DFT results

crystal & symmetry & method & result \\
\hline
Cs$_2$KLaF$_6$ & Fm$\bar{3}$m, #225 & PET-OMat-S (machine-learned potential) & volume of the conventional unit cell (40 atoms) 956.8 Å³; volume per atom 23.92 Å³ \\
Ba$_3$NiRu$_2$Ir$_3$Sb$_2$As$_4$ & P1, #1 & DFT-PBEsol & volume of the conventional unit cell 326.2 Å³; number of atoms in the cell 15 \\